First-principles data

crystal  space group  theory  remark  alloy formation enthalpy from the P21/m parent compounds CsHgBrI$_{2}$ and CsHgBrCl$_{2}$ [meV atom⁻¹]
Hg$_{2}$Cs$_{2}$Br$_{2}$I$_{3}$Cl  Pm, monoclinic  PBEsol  doubtful: the cell and its end members may not have kept one structure  3.408